First-principles data

Sr5Pt2Sn [I4/mcm]; r²SCAN; reflectivity for light of wavelength 450 nm: 42 %; reflectivity for light of wavelength 550 nm: 46 %; reflectivity for light of wavelength 633 nm: 47 %; reflectivity for light of wavelength 650 nm: 47 %
Ti4CrN4 [I4/m], +3.6% biaxial strain in the (001) plane; r²SCAN; out-of-plane strain ε⊥ for the (001) orientation: -1.810 %
V2Ir3Ga [P4/mmm]; r²SCAN; mean atoms-in-molecules (AIM) basin volume for V: 9.0 Å3; mean atoms-in-molecules (AIM) basin volume for Ir: 18.2 Å3; mean atoms-in-molecules (AIM) basin volume for Ga: 10.2 Å3
BaIn2Ga2 [I4/mmm]; r²SCAN; color coordinate L*: 82; CIE a*: -1; b*: -5; C*ab: 5
BiAlSe3 [Ama2]; r2SCAN and r2SCAN+rVV10; index of refraction for a-polarized light: 2.944; nb: 2.447; refractive index for light polarized along the c axis: 2.831
NaZnP [P4/nmm], P on Zn's site, in the growth that favours it most; r2SCAN with HSE06 band edges (remark: further charges may be stable); defect formation energy at the valence band maximum (q = +3): 1.33 eV; defect formation energy at the valence band maximum (q = +2): 1.64 eV; defect formation energy at the valence band maximum (q = +1): 2.03 eV; defect formation energy at the valence band maximum (q = 0): 2.91 eV; defect formation energy at the valence band maximum (q = -1): 3.05 eV; defect formation energy at the valence band maximum (q = -2): 4.49 eV
CsCl-type TiRu, -1.5% uniaxial strain along [111]; MACE-MPA-0 (machine-learned potential); E_strained − E_unstrained: 2.373 meV atom⁻¹; uniaxial stress (+ tensile, − compressive): -3.529 GPa
Zr3TiS8 [R-3m], at 2 GPa; r²SCAN; calculated direct band gap: 0.588 eV